DFT results

Formula  Symmetry  Method  Result
C3 Hf2 Nb4 P3  C2/c  r2SCAN  shortest Nb–C distance 2.24 Å; shortest Hf–C distance 2.28 Å; shortest Nb–P distance 2.59 Å
AlAs(111)A/trigonal La2O3(0001) junction  -  r2SCAN+rVV10 with HSE06 band edges  valence band offset Ev(film) − Ev(substrate) 3.26 eV; conduction band offset Ec(film) − Ec(substrate) -0.04 eV